First-principles data

Bi5O7F (space group C2/m) was studied in r2SCAN+rVV10, where its electron mass within layers equals 1.0 m_e, its electron density of states mass equals 1.8 m_e, its effective density of conduction states at 300 K equals 5.9e+19 per cm³, its distance to the next conduction band equals 0.12 eV, its hole mass equals 3.4 m_e and its hole mass within layers equals 2.3 m_e.

BaCaPdZn (space group R3m) was studied in r2SCAN+rVV10 (remark: metallic, and in good metals electrons carry most of the heat), where its bulk over shear modulus equals 2.87, its longitudinal sound speed equals 2.91 km/s, its transverse sound speed equals 1.42 km/s, its mean sound speed equals 1.59 km/s, its Debye temperature equals 149 K and its minimum lattice thermal conductivity equals 0.31 W/(m K).

La2Ni3InSi4 (space group P-4m2) was studied in DFT-r2SCAN, where its states at the Fermi level per eV per atom of its element (La 5d) equals 0.42, its states at the Fermi level per eV per atom of its element (La 4f) equals 0.078, its states at the Fermi level per eV per atom of its element (Ni 3d) equals 0.40, its states at the Fermi level per eV per atom of its element (In 5s) equals 0.017, its states at the Fermi level per eV per atom of its element (In 5p) equals 0.12 and its states at the Fermi level per eV per atom of its element (Si 3p) equals 0.23.

SnGeO4 (space group I-4m2) (-1.6% biaxial strain in the (001) plane) was studied in r2SCANh, where its computed smallest direct gap equals 3.609 eV.

Within r2SCAN+rVV10, MgCdSe2 (space group Pmn21) is found to have a volume of 25.1 Å³ per atom.

Co2Al3 (space group P-3m1) (-2% biaxial strain in the (11-20) plane) was studied in MEAM (force field), where its energy relative to the unstrained cell equals 10.71 meV/atom and its mean in-plane stress, positive in tension equals -6.609 GPa.

Within DFT-r2SCAN, AlGeP (space group P3m1) is found to have a shear modulus of 52.7 GPa, a Young's modulus of 130 GPa, a Poisson ratio of 0.24, a density of 3.38 g/cm³, a hydrostatic bulk modulus of 83.0 GPa and a universal anisotropy index of 0.44.

K2LiAlP2 (space group Ibam) was studied in DFT-r2SCAN, where its electron Frohlich coupling equals 1.28, its electron polaron binding equals 47 meV, its electron polaron mass equals 0.71 m_e, its hole Frohlich coupling equals 2.55, its hole polaron binding equals 92 meV and its hole polaron mass equals 3.3 m_e.

Ba2ScHfO6 (space group Fm-3m) was studied in DFT-r2SCAN, where its shear modulus equals 81 GPa and its Young's modulus equals 204 GPa.

Within r2SCAN+rVV10, Ag2SnSbS4 (space group Pmn21) is found to have a resistivity times mean free path along worst axis of 25.3 ×10⁻¹⁶ Ω m².

MgCdZnTe3 (space group Imm2) was studied in DFT-r2SCAN, where its lattice constant a equals 4.491 Å, its lattice constant b equals 4.500 Å and its lattice constant c equals 19.27 Å.

Within DFT-r2SCAN, Nb5Rh4Zn (space group P4/mmm) is found to have a volume of 15.7 Å³ per atom.

HfTiAsP (space group P-6m2) was studied in DFT-r2SCAN, where its quadrupole coupling size (Ti) equals 10.6 MHz, its highest NQR line (Ti) equals 2.28 MHz, its field gradient Vzz (P) equals 0.97 ×10²¹ V/m² and its field gradient's asymmetry (P) equals 0.00.

NbZn4 (space group Imma) was studied in DFT-r2SCAN, where its interband ε2 (0.5 eV) equals 30, its interband ε2 (0.75 eV) equals 33, its interband ε2 (1 eV) equals 33, its interband ε2 (1.25 eV) equals 24, its interband ε2 (1.5 eV) equals 22 and its interband ε2 (2 eV) equals 19.

Li2AcPuSe4 (space group P2/m) was studied in r2SCAN+rVV10 shifted to the HSE06 gap, where its computed onset above band gap equals 0.36 eV, its onset of direct absorption at 10 per μm equals 2.73 eV, its direct absorption at 589 nm equals 0.00 per μm and its efficiency of an ideal solar cell 0.5 μm thick by direct absorption equals 9.0 %.

Na3CaMg3AlF14 (space group R-3m) was studied in DFT-r2SCAN, where its rms displacement along one axis at 298 K (Na) equals 0.150 Å, its rms displacement along one axis at 298 K (Ca) equals 0.092 Å, its rms displacement along one axis at 298 K (Mg) equals 0.077 Å, its rms displacement along one axis at 298 K (Al) equals 0.074 Å and its rms displacement along one axis at 298 K (F) equals 0.103 Å.